Simulation summary

crystal & symmetry & system & method & result \\
\hline
Fr2PtSb (francium platinum antimonide) & Amm2 & - & r²SCAN+rVV10 & states at Fermi level with spin-orbit coupling 0.37 per eV per atom \\
Ba2Ta2O7 (barium tantalum oxide) & Cmcm & - & r2SCAN & mean on site force constant (Ba) 127 N/m; mean on site force constant (Ta) 509 N/m; mean on site force constant (O) 203 N/m \\
NaLaSe2 (sodium lanthanum selenide) & R-3m & - & r²SCAN+rVV10 & distance to the next valence band 0.02 eV \\
VRu3 & Pm-3m & (111) surface, 13.0 Å film & r2SCAN & density of states within about 0.2 eV of the Fermi level 1.041 states/eV per atom \\
Ca2MgFe(CO3)4 & P-1 & - & r²SCAN+U & electron density of states mass 2.6 m_e; effective density of conduction states at 300 K 1e+20 per cm³; distance to the next conduction band of its spin 0.14 eV; distance to the conduction bottom of the other spin 0.73 eV; hole density of states mass 18 m_e; effective density of valence states at 300 K 2e+21 per cm³ \\
HfTaNb2C4 (hafnium tantalum niobium carbide) & R3m & (11-20) face, film thickness 4.8 Å & r2SCAN & surface energy 3.61 J/m2 \\
YAu2Ga & R-3m & - & r2SCAN & states at the Fermi level per eV per atom of its element (Y 4d) 0.57; states at the Fermi level per eV per atom of its element (Au 5d) 0.077; states at the Fermi level per eV per atom of its element (Ga 4s) 0.059; states at the Fermi level per eV per atom of its element (Ga 4p) 0.44 \\
Sr2Rh4GeSb3 & P-4m2 & - & r2SCAN & net spin moment (with spin-orbit coupling) 0.33 μB per formula unit \\